Computed values

Calculations on BaAu2SiSe2Te2 (C2) with PET-OMat-S (machine-learned potential) yield a unit cell volume of 505.2 Å³ and a number of atoms in the cell of 16.